Simulation summary

* KLiTe [P4/nmm]: DFT (PBEsol) volume of the unit cell 174.3 Å³, number of atoms in the cell 6
* TaLaO4 [P2/c]: MACE-MPA-0 (machine-learned potential) volume of the unit cell (12 atoms) 168.9 Å³
* Al2Y [Fd-3m]: DFT (r2SCAN) volume of the unit cell 483.6 Å³, number of atoms in the cell 24
* FePb2H6 [Fm-3m]: hybrid DFT (HSE06) volume of the unit cell 393.3 Å³, number of formula units Z 4
* Mg5Fe3H20 [I-4]: DFT (PBEsol) volume of the unit cell 387.0 Å³, number of atoms in the cell 56, volume per atom 6.910 Å³
* Cd3Ni2 [P-3m1]: DFT (LDA) volume of the unit cell 80.43 Å³, number of formula units Z 1, volume per atom 16.09 Å³
* Al5GaInSb7 [R3m]: PET-OMAD-S (machine-learned potential) volume of the unit cell (hexagonal axes) 1251 Å³, number of formula units Z 3, volume per atom 29.79 Å³
* W2Mo5Nb [P-4m2]: hybrid DFT (HSE06) volume of the unit cell (8 atoms) 128.1 Å³